Simulation summary

| Compound | Symmetry | Method | Width of hyperbolic range [eV] | Mean interband ε2 from 800 to 2500 nm |
|---|---|---|---|---|
| orthorhombic CaLaPd2Al4 | #38 | r²SCAN | 0.00 | 32 |
| orthorhombic BaSrAg2 | #38 | r²SCAN | 0.00 | 26 |
| tetragonal Mg5Au4Al4 | #87 | r²SCAN | 0.00 | 64 |
| BaCuZn2 | R3m | r²SCAN | 0.00 | 24 |
| tetragonal MgIr4Zn8 | #139 | r²SCAN | 0.00 | 10 |
| tetragonal CuGa2Se4 | #121 | r²SCAN | 0.37 | 2.9 |
| tetragonal LaIrPdSn2 | #129 | r²SCAN | 0.00 | 37 |
| tetragonal Ca2PtGa7 | #115 | r²SCAN | 0.00 | 28 |